| Formula | Space group | Functional | E above hull [meV per atom] | Atomization energy per atom [eV atom⁻¹] | Total density of states (TDOS) at E$_{F}$ [per eV per atom] | Band value of the electronic specific heat coefficient [mJ/(mol K²)] | Mass density [g/cm^3] | E$_{form}$ (SOC) [eV atom⁻¹] |
|---|---|---|---|---|---|---|---|---|
| Ca2NiPtSn4 | Amm2 | DFT-r2SCAN | 19 | 4.06 | 0.32 | 6.08 | 7.47 | -0.608 |